DFT results

When MnFeAs4 (P2/m) is calculated with r²SCAN, the nearest neighbours (Fe–As) is 2.37 Å and the nearest neighbours (Mn–As) is 2.48 Å.